Computed values

formula	space group	method	remark	result
Mg-W-Pd compound MgWPd6	P4/mmm, #123	DFT (r2SCAN)	-	volume of the unit cell (Z = 1) 119.9 Å³; volume per atom 14.99 Å³
Hf-Sn compound HfSn	P2_13, #198	DFT (PBEsol)	-	volume of the conventional unit cell (8 atoms) 175.3 Å³
NiFe	R-3m	EAM (force field)	-	cell volume V (hexagonal axes) 63.69 Å³; number of atoms in the cell 6
Co-Pt-Ni compound Co5Pt6Ni	Immm, #71	DFT (PBEsol)	-	unit cell volume 310.3 Å³; number of formula units Z 2
ordered ScGe2Ta0.5Nb0.5O8	C2, #5	DFT (PBEsol)	-	volume of the unit cell 478.2 Å³; number of atoms in the cell 48
nickel phosphide Ni3P	Pnma, #62	DFT (PBEsol)	-	unit cell volume (16 atoms) 172.0 Å³
rock-salt ScSe	Fm-3m, #225	DFT (r2SCAN)	-	unit cell volume 162.8 Å³; number of formula units Z 4; volume per atom 20.35 Å³
Bi3Sb2I2F13	Cc, #9	r²SCAN+D4	-	conventional cell volume (Z = 4) 1379 Å³
ZrIr3Si3Ge	Pm, #6	PET-MAD-S 1.6 (machine-learned potential)	-	cell volume V (8 atoms) 126.0 Å³
lanthanum lutetium gold oxide LaLuAu2O6	R32, #155	DFT (r2SCAN)	-	unit cell volume (hexagonal axes, Z = 3) 399.9 Å³
Sr-Ca-Ag-In compound SrCaAg3In	Cm, #8	GAM	-	unit-cell volume 340.0 Å³; number of formula units Z 2
cesium silver telluride CsAgTe	P6_3/mmc, #194	r²SCAN+rVV10	-	unit-cell volume 220.3 Å³; number of formula units Z 2
ilmenite MgSnO3	-	DFT (PBEsol)	-	volume of the conventional unit cell (hexagonal axes, Z = 6) 340.3 Å³
Mg-Cd-Pt-Ga compound MgCdPt4Ga2	Cmmm, #65	MACE-MPA-0 (machine-learned potential)	-	unit-cell volume 252.1 Å³; number of formula units Z 2; volume per atom 15.76 Å³
praseodymium nickel germanide PrNiGe	P6_3/mmc, #194	PET-OMat-S (machine-learned potential)	doubtful: it relaxed to a cell whose proportions differ from the given one's by over 8%	cell volume V (Z = 2) 124.3 Å³
CsCrSO6	P312	DFT (PBEsol)	-	unit-cell volume 129.1 Å³; number of atoms in the cell 9; volume per atom 14.35 Å³